formula  symmetry  method  result
Tl(HF)₂(AsF₆)  No. 12  r2SCAN  unit cell volume (24 atoms) 349.9 Å³
Ge₃Sn₃N₈  No. 174  PBEsol  unit cell volume 198.7 Å³; number of formula units Z 1
Ta₄Al₂CN  No. 164  r2SCAN  unit cell volume (8 atoms) 112.1 Å³; volume per atom 14.02 Å³
NaTeO2Cl  P21/m  r2SCAN  unit cell volume 183.3 Å³; number of atoms in the cell 10